Computed values

Q: What does DFT-r2SCAN give for GeIr$_2$O$_6$ (Pnma) (spin polarization neglected)?
A: The formation enthalpy is -1.1 eV/atom.

Q: What does DFT-HSE06 give for PdGeSe$_4$ (P2/m)?
A: The calculated E$_g$^dir is 0.68 eV, the calculated band gap including spin-orbit coupling is 0.13 eV and the calculated spin-orbit-corrected direct band-gap energy is 0.68 eV.

Task: estimate the DFT-r2SCAN result for Zr$_6$Pt$_7$Al$_{16}$ intermetallic (Fm$\bar{3}$m).
Answer: phonon free energy at 50 K 41 meV/atom, phonon free energy at 100 K 38 meV/atom, phonon free energy at 200 K 23 meV/atom, phonon free energy at 298 K -1 meV/atom, phonon free energy at 600 K -117 meV/atom and phonon free energy at 1000 K -330 meV/atom

Task: estimate the DFT-r2SCAN result for CaY$_2$MgAu$_4$ intermetallic (R$\bar{3}$m).
Answer: width of the photon-energy range with hyperbolic dispersion 0.00 eV and interband ε$_2$ averaged over 800–2500 nm 34

Q: What does r2SCAN+rVV10 give for Pt(111) bonded to ilmenite-type MgTiO$_3$(10$\bar{1}$4) (remark: this method failed a lab check: a work of adhesion's change between two substrates)?
A: The work of interfacial separation per unit area is 1.04 J m-2, the adhesion work (no more than twice the surface energy of the metal) is 1.04 J m-2 and the equilibrium wetting angle θ$_{eq}$ is 120 deg.

Q: What does DFT-r2SCAN give for MnPt$_5$Zn$_4$ intermetallic (P4/mmm)?
A: The shear modulus μ is 75.0 GPa, the Young's modulus E is 199 GPa, the Poisson's ratio is 0.33, the theoretical density is 15 g/cm³, the modulus of hydrostatic compression is 194 GPa and the universal anisotropy is 0.71.

Q: What does r2SCAN+U give for Cu$_2$NiTi$_3$O$_8$ (copper nickel titanium oxide) (P4$_3$32) (remark: the magnetic order is undecided)?
A: The site magnetic moment (max.) is 1.66 μ_B, the μ$_{0M}$ is 0.16 T and the energy of the lowest non-ferromagnetic order relative to the ferromagnetic state is 0.0 meV per magnetic atom.

Q: What does DFT-r2SCAN give for BaNi intermetallic (Cmcm)?
A: The ρλ along the worst axis is 60.5 ×10⁻¹⁶ Ω m².

Task: estimate the DFT-r2SCAN result for WMoBeB (tungsten molybdenum beryllium boride) (Amm2).
Answer: imaginary part of the dielectric constant due to interband transitions at 0.5 eV 48, imaginary part of the dielectric constant due to interband transitions at 0.75 eV 40, imaginary part of the dielectric constant due to interband transitions at 1 eV 28, imaginary part of the dielectric constant due to interband transitions at 1.25 eV 23, imaginary part of the dielectric constant due to interband transitions at 1.5 eV 22 and imaginary part of the dielectric constant due to interband transitions at 2 eV 17

Task: estimate the DFT-PBEsol result for Cu$_2$GaGe$_3$ (copper gallium germanide) (P$\bar{4}$m2).
Answer: frequency of the lowest Γ-point optical mode (negative values denote imaginary frequencies) 23.87 1/cm, phonon-limited in-plane resistivity ρ$_{ab}$ at room temperature 13.18 μΩ cm, c-axis resistivity due to electron-phonon scattering at room temperature 12.39 μΩ cm, dimensionless electron–phonon coupling λ$_{el}$-ph 0.646 and conduction-electron mean free path at room temperature 7.563 nm

Q: What does r2SCAN+rVV10 give for TlIrBr$_6$ (thallium iridium bromide) (C2/m) (remark: without LO-TO splitting)?
A: The top zone-centre optical mode is 223 1/cm.

Task: estimate the DFT-HSE06 result for BiAlS$_2$ (bismuth aluminum sulfide) (P2$_1$) (remark: without spin-orbit coupling).
Answer: calculated band gap 0.9 eV

Q: What does DFT-r2SCAN give for YWMnSi$_2$ (yttrium tungsten manganese silicide) (I$\bar{4}$m2)?
A: The μ$_{0M}$ is 0.35 T and the P(E$_F$) is 8 %.

Task: estimate the PET-OMAD-S (machine-learned potential) result for CdAg$_4$As$_2$ (cadmium silver arsenide) (R$\bar{3}$m).
Answer: formation enthalpy 0.1 eV/atom

Q: What does DFT-r2SCAN give for AuCdSb (gold cadmium antimonide) (F$\bar{4}$3m)?
A: The shear modulus μ is 16.3 GPa, the Young's modulus E is 45.9 GPa, the Poisson's ratio is 0.41, the theoretical density is 9.94 g/cm³, the modulus of hydrostatic compression is 80.6 GPa and the universal anisotropy is 0.29.

Q: What does r2SCAN+U give for NaCePuCl$_6$ (sodium cerium plutonium chloride) (P4$_2$nm)?
A: The shortest Ce–Cl bond length is 2.81 Å, the shortest Na–Cl bond length is 2.82 Å and the shortest Pu–Cl bond length is 2.84 Å.

Q: What does DFT-r2SCAN give for Zr$_6$TaIn$_5$ intermetallic (Cmmm)?
A: The formation enthalpy is -0.3 eV/atom.

Q: What does HSE06 + spin-orbit coupling give for Ca$_2$Sb$_2$O$_2$Se$_3$ (C2/m)?
A: The intrinsic S(900 K) along the σ$_{max}$ axis is -28 uV/K, the Seebeck coefficient α without doping (second most conductive axis, T = 600 K) is -23 uV/K and the Seebeck coefficient α without doping (second most conductive axis, T = 900 K) is -3 uV/K.

Task: estimate the r2SCAN+U+rVV10 result for V$_3$Cl$_8$ (vanadium chloride) (C2/m).
Answer: electron effective mass along the b axis 4.2 m_e and electron mass parallel to the a-axis 5.5 m_e

Q: What does DFT-r2SCAN give for MgInAlSe$_4$ (magnesium indium aluminum selenide) (I$\bar{4}$)?
A: The a-axis length is 5.929 Å, the cell parameter along the c axis is 10.94 Å, the theoretical density is 4.160 g/cm³ and the mean nearest-neighbour distance is 2.453 Å.

Task: estimate the DFT-r2SCAN result for KAlF4 (P4/mmm).
Answer: mean Bader charge on potassium atoms 0.92 e, mean Bader charge on aluminum atoms 2.65 e and mean Bader charge on fluorine atoms -0.89 e

Q: What does WC give for TlLaSTe (R3m) (on the lattice of KLaSTe)?
A: The calculated band gap is 1.4 eV.

Q: What does r2SCAN+rVV10 give for the (310) surface of TiTaMo (C2/m)?
A: The γ$_{surf}$ is 2.8 J m-2.

Task: estimate the DFT-HSE06 result for the point defect Al$_{Ti}$ in β-barium orthotitanate.
Answer: (-/0) CTL above the VBM 1.25 eV and (-/0) CTL below the CBM 4.51 eV

Q: What does DFT-r2SCAN give for Fr$_2$HgO$_2$ (francium mercury oxide) (P4$_2$/mnm)?
A: The net spin moment is 0.0 μB per atom.

Q: What does DFT-HSE06 give for C26H20FeN10O4S2 (P-1)?
A: The calculated E$_g$^dir is 1.82 eV.

Q: What does r2SCAN + spin-orbit coupling give for p-type carriers in AlVO$_4$ (aluminium vanadate) (C2/m)?
A: The maximum power factor per unit relaxation time (PF/τ) at room temperature is 24 ×10¹⁰ W/(m K² s), the maximum power factor per unit relaxation time (PF/τ) at 600 K is 34 ×10¹⁰ W/(m K² s) and the maximum power factor per unit relaxation time (PF/τ) at 900 K is 40 ×10¹⁰ W/(m K² s).

Task: estimate the DFT-r2SCAN result for BaSc$_2$Si$_3$O$_{10}$ (P2$_1$/m).
Answer: centre of the most intense infrared absorption band 892 1/cm, maximum IR mode intensity 2038 km/mol, total infrared intensity 13992 km/mol and highest polar LO phonon frequency 1099 1/cm

Task: estimate the DFT-r2SCAN result for CrMoSi$_4$C$_6$ (P3m1).
Answer: a-axis length 3.098 Å, cell parameter along the c axis 15.79 Å, theoretical density 4.204 g/cm³ and mean nearest-neighbour distance 1.901 Å

Task: estimate the DFT-r2SCAN result for the (211) face of Nb$_6$IrAu intermetallic (Pm$\bar{3}$).
Answer: γ$_{surf}$ 2.6 J m-2

Task: estimate the r2SCAN+rVV10 result for C$_{15}$H$_{11}$BrO (P$\bar{1}$).
Answer: energy above the convex hull 209 meV/atom, crystal binding energy relative to isolated atoms 5.23 eV/atom and theoretical density 1.68 g/cm³

Q: What does rev-vdW-DF2+SOC give for FeRh$_6$Pt intermetallic (P4/mmm)?
A: The density of states N(E) averaged over approximately E$_F$ ± 0.4 eV is 1.291 states/eV per atom, the largest atomic spin magnetic moment is 2.684 μ_B and the maximum absolute local orbital moment is 0.034 μ_B.